DFT results

| formula | symmetry | method | result |
|---|---|---|---|
| Ag₃SbSe₂S₂ | No. 5 | r²SCAN+rVV10 | unit cell volume 389.4 Å³; number of atoms in the cell 16 |
| AgAlO₂ (silver aluminum oxide) | No. 194 | MACE-MPA-0 (machine-learned potential) | unit cell volume (8 atoms) 92.15 Å³; volume per atom 11.52 Å³ |
| CdHfF₆ | No. 148 | DFT (r2SCAN) | unit cell volume (hexagonal axes, Z = 3) 404.2 Å³; volume per atom 16.84 Å³ |
| Ba4OBr6 | P63mc | r²SCAN+rVV10 | unit cell volume (Z = 2) 726.2 Å³ |
| BaLaO₂ | No. 166 | DFT (r2SCAN) | unit cell volume (hexagonal axes, 12 atoms) 227.4 Å³; volume per atom 18.95 Å³ |
| CaRe4Al8 | I4/mmm | DFT (r2SCAN) | unit cell volume 424.1 Å³; number of formula units Z 2 |
| BaCoTeO₆ | No. 149 | r²SCAN+U | unit cell volume (Z = 1) 129.6 Å³ |
| Ti₄NiBi₂ | No. 140 | DFT (PBE) | unit cell volume 548.0 Å³; number of formula units Z 4 |
| PtGa | No. 198 | DFT (PBEsol) | unit cell volume 117.8 Å³; number of atoms in the cell 8; volume per atom 14.73 Å³ |
| Pd₂Cu₅Be₅ | No. 123 | DFT (r2SCAN) | unit cell volume 125.2 Å³; number of formula units Z 1 |
| CuAsTe | No. 62 | BEEF-vdW | unit cell volume 315.1 Å³; number of formula units Z 4 |
| BaHgSe2 | Pmc21 | r²SCAN+rVV10 | unit cell volume (Z = 4) 496.2 Å³; volume per atom 31.01 Å³ |
| NiRhCu₆ | No. 123 | PET-OMat-S (machine-learned potential) | unit cell volume 96.15 Å³; number of atoms in the cell 8 |
| MoS₂Cl₃ | No. 2 | DFT (PBE) | unit cell volume (12 atoms) 334.3 Å³ |
| ordered Zr₀.₅Ti₀.₅O₂ | No. 164 | PBE+D3(BJ) | unit cell volume (6 atoms) 77.10 Å³ |
| BaRu₂B₂ | No. 70 | DFT (r2SCAN) | unit cell volume (40 atoms) 639.2 Å³ |